## TaMo₂Si₂C₅ in P3m1
DFT-LDA results
average volume per atom: 11.8 Å^3/atom

## BaPdSnGe2 in I4mm
r2SCAN meta-GGA results
heat of formation: -0.59 eV/atom

## K₂NpZr₂S₆ in C2/m
r2SCAN+rVV10 results
Fermi-level density of states: 0.39 per eV per atom

## Ti₆WRu₅ in Immm
r2SCAN meta-GGA results
Fermi-level density of states: 0.47 per eV per atom

## AgCuAsS₄ in I-4
r2SCAN meta-GGA results
local magnetic moment on Ag: 0.09 μB
local magnetic moment on Cu: 0.25 μB
local magnetic moment on S: 0.08 μB

## ZnCl2 in P42/nmc
r2SCAN+rVV10 results
occupation n_3d per Zn atom: 10
band center ε_3d − E_VBM of occupied Zn states: -5.05 eV
occupation n_3p per Cl atom: 5.6
band center ε_3p − E_VBM of occupied Cl states: -1.70 eV

## Sr2Nb2O7 in Cmc21
HSE06 hybrid DFT results
ε_∞: 4.07

## full-Heusler Co₂TiSi, (211) slab
r2SCAN meta-GGA results
surface energy per unit area: 2.79 J m⁻²

## YInGa2I6 in R3
r2SCAN+rVV10 results
average Y Bader charge: 1.96 e
average In Bader charge: 0.67 e
average Ga Bader charge: 0.56 e
average I Bader charge: -0.63 e

## vanadium dioxide fluoride in P1
HSE06 hybrid DFT results
calculated direct band gap: 3.50 eV

## Ni3Cu in Pm-3m
r2SCAN meta-GGA results
compression modulus: 206 GPa

## La5SbP4 in Immm
HSE12s results
calculated bandgap: 0.00 eV